Sr3(BO3)As in P63/mmc by r²SCAN => hull distance 0.0 meV/atom, cohesive energy E_c 5.47 eV atom⁻¹, density 4.19 g/cm^3
rhombohedral TlBaI3 in R-3 by r2SCAN+rVV10 => hull distance 87 meV/atom, cohesive energy E_c 3.25 eV atom⁻¹, density 4.79 g/cm^3, DFT+SOC formation energy -1.414 eV atom⁻¹